| crystal | symmetry | theory | formation energy relative to the convex hull [meV/atom] | E_coh [eV atom⁻¹] | DOS at the Fermi level [per eV per atom] | unrenormalised electronic heat capacity coefficient [mJ/(mol K²)] | ρ [g/cm^3] |
|---|---|---|---|---|---|---|---|
| monoclinic AsGe₂Se₃Y₆ | C2/m | r2SCAN+rVV10 | 0.0 | 5.56 | 0.17 | 4.9 | 5.58 |